First-principles data

Compound  Symmetry  Theory  Result
Zr4AuGaN2  P-6m2  r2SCAN+SOC  cell volume 130.3 Å³; number of formula units Z 1; volume per atom 16.29 Å³
holmium tungsten oxide (Ho6WO12)  R-3  r2SCAN+rVV10  volume of the unit cell (hexagonal axes) 749.0 Å³; number of formula units Z 3